Simulation summary

We ran r2SCAN+rVV10 on C5H18B9N (P-1, #2) and found that its electron effective mass along the a axis is 2.1 m_0, its m_e* at 15° from the ab-plane normal is 27 m_0 and its electron effective mass m* along a direction tilted 15° from the reciprocal axis b* is 36 m_0. We ran r²SCAN on amorphous Zr–Y–O–N (31 at.% Zr, 7.3 at.% Y, 39.5 at.% O and 22.2 at.% N) (remark: a learned potential made the glass) and found that its static k value is 28.032. We ran MACE-MPA-0 (machine-learned potential) on SrInSn4 (Immm) and found that its V/N is 29.7 Å³ per atom. When n-type carriers in AsSeY (Pnma, #62) is calculated with r2SCAN+SOC (remark: The undoped crystal's own electrons and holes change the coefficient by 10 μV/K or more up to 10¹⁹ per cm³ at 300 K, up to 10¹⁹ at 600 K and up to 10²⁰ at 900 K, and the second set's often at heavier doping and lower temperature too. Those values hang on the gap, and on giving electrons and holes the same relaxation time. r2SCAN usually makes a gap too narrow), the S (300 K, doping 1e+18 cm⁻³) is -133 μV/K and the S (300 K, doping 1e+19 cm⁻³) is -207 μV/K. We ran r2SCAN+U on Sr2GdWO6 (C2/m) and found that its magnitude of the spin contribution to the gadolinium magnetic moment in the presence of SOC is 6.80 Bohr magnetons and its magnitude of the spin contribution to the tungsten magnetic moment in the presence of SOC is 0.42 Bohr magnetons. When Nb3S2 (I4/mmm, #139) is calculated with anisotropic Eliashberg theory in r2SCAN, the superconducting transition temperature from anisotropic Eliashberg theory in r2SCAN, including any correction for spin-orbit coupling is 2.4 K. We ran r2SCAN+rVV10 on a hexagonal lanthanum(0001)/tetragonal molybdenum disilicide (001) junction and found that its work of interfacial separation is 3.35 J/m2, its d_min (film–substrate) is 2.92 Å and its contact potential is -1.21 eV. When holes in SrBAsO5 (P3121) is calculated with r2SCAN+SOC, the maximum power factor divided by relaxation time at 300 K is 20 ×10¹⁰ W/(m K² s), the maximum power factor divided by relaxation time at 600 K is 28 ×10¹⁰ W/(m K² s) and the maximum power factor divided by relaxation time at 900 K is 32 ×10¹⁰ W/(m K² s). When stannite Cu2MnSnS4 (I-42m) is calculated with r²SCAN, the percent a-axis strain at 1% volumetric strain is 0.33 and the per cent change in c-axis length for a unit-cell volume change of 1 per cent is 0.35. We ran r2SCAN+SOC on BrI2RbSn (P21/m, #11) and found that its r2SCAN-calculated gap including spin-orbit effects is 2.67 eV. When YZr5Si5O20(PO4) (C222) is calculated with r²SCAN, the enthalpy of formation is -3.38 eV/atom. We ran r2SCAN+rVV10 on Cl6CsKRh (P312, #149) and found that its closest Rh–Cl contact distance is 2.33 Å, its closest K–Cl contact distance is 3.09 Å and its closest Cs–Cl contact distance is 3.40 Å. When La2O2PPd2Sb (P4mm, #99) is calculated with r²SCAN, the enthalpy of formation is -2.05 eV/atom. We ran r2SCAN+rVV10 on Br2ILaNPu (C2/m, #12) and found that its n(La 5d) per atom summed over filled states is 1.4, its VBM-referenced center of mass of the occupied La 5d partial DOS is -3.26 eV, its n(La 4f) per atom summed over filled states is 0.2, its VBM-referenced center of mass of the occupied La 4f partial DOS is -2.47 eV, its n(Pu 6d) per atom summed over filled states is 1.5 and its VBM-referenced center of mass of the occupied Pu 6d partial DOS is -3.57 eV. We ran r2SCAN with HSE06 band edges on Er3Si5 on In2AsP(110) (remark: this method failed a lab check: a barrier's change between two contacts on one III–V crystal; this method failed a lab check: a barrier's change between two nitrides or other such compounds on Si or Ge; 4f levels left out) and found that its n-type barrier height is -0.37 eV and its p-type barrier height is 1.12 eV. When EuAl2O(BO3)2 (R32) is calculated with r²SCAN, the n(B 2p) per atom summed over filled states is 1.0, the VBM-referenced center of mass of the occupied B 2p partial DOS is -9.11 eV, the n(O 2p) per atom summed over filled states is 5.0 and the VBM-referenced center of mass of the occupied O 2p partial DOS is -7.18 eV. When an orthorhombic AuSn4(110)/B1 potassium iodide (110) junction is calculated with r2SCAN+rVV10 (remark: this method failed a lab check: work of separation), the work of interfacial separation is 0.279 J/m2. We ran r²SCAN on La2MgPd3Zn4 (P-4m2) and found that its n(La 5d) per atom summed over filled states is 2.4, its lanthanum 5d band centre (filled states only, Fermi level at zero) is -2.23 eV, its n(La 4f) per atom summed over filled states is 0.2, its lanthanum 4f band centre (filled states only, Fermi level at zero) is -1.81 eV, its n(Pd 4d) per atom summed over filled states is 9.5 and its palladium 4d band centre (filled states only, Fermi level at zero) is -3.25 eV. We ran r²SCAN on LiErSe2 (R-3m) (remark: 4f levels left out) and found that its energy above the convex hull is 0.0 meV/atom and its calculated density is 6.09 g cm⁻³. We ran r2SCAN+rVV10 on AlTe (P63/mmc, #194) (at T = 300 K) and found that its a-axis phonon thermal conductivity κ_ph is 24 W/m·K, its κ_L along b is 24 W/m·K and its κ_L,c is 1.8 W/m·K. When Ag2Cu2O5Se (P-1, #2) is calculated with r2SCAN+rVV10, the calculated minimum direct energy gap is 0.45 eV. When BaCuLaO5Sm (Cmmm, #65) is calculated with Boltzmann equation in r2SCAN+rVV10, the relative coherence contribution to the lattice thermal conductivity at 300 K (dispersion-corrected r2SCAN) is 13.1 % and the mean fractional phonon linewidth ⟨Γ/ω⟩ at T = 300 K from vdW-corrected r²SCAN is 2.6 %. When Mn3Nd2S12Sb4 (P-1, #2) is calculated with r2SCAN shifted to the HSE06 gap (remark: 4f levels left out), the calculated absorption onset energy minus bandgap is 0.36 eV, the E_onset (direct absorption, α = 10/μm) is 2.55 eV, the linear absorption coefficient (direct transitions, 589 nm) is 1.0 per μm and the maximum theoretical PV efficiency for a 0.5-micrometer-thick absorber (direct absorption only) is 16.4 %. When ScPd5Al2 (I4/mmm) is calculated with r²SCAN, the shear modulus is 72.9 GPa, the Young's modulus (Y) is 190 GPa, the Poisson's ratio σ is 0.30, the calculated density is 8.77 g cm⁻³, the incompressibility K is 162 GPa and the A_U is 0.34.